Computed values

Ga3In2N4Sb [Imm2] by HSE12s -> volume of the conventional unit cell 336.1 Å³, number of atoms in the cell 20
MoHf3C4 [Pmmm] by r2SCAN meta-GGA -> unit cell volume 94.90 Å³, number of atoms in the cell 8
ilmenite-type zinc tin trioxide by rigid-ion Morse (force field) -> unit cell volume (hexagonal axes) 336.6 Å³, number of atoms in the cell 30
brannerite-type zinc metavanadate by r2SCANh -> cell volume V 201.4 Å³, number of atoms in the cell 18
InZrMgSc [Pmmm] by r2SCAN meta-GGA -> unit cell volume 88.84 Å³, number of atoms in the cell 4
YNi2Si2 [I4/mmm] by DFT (PBEsol) -> unit cell volume 145.6 Å³, number of atoms in the cell 10
Mn4NdSi2 [P4_2/mnm] by r2SCAN meta-GGA -> cell volume 235.1 Å³, number of formula units Z 2
NbTiO4 [C2/m] by r2SCAN+D4 -> unit-cell volume 264.5 Å³, number of formula units Z 4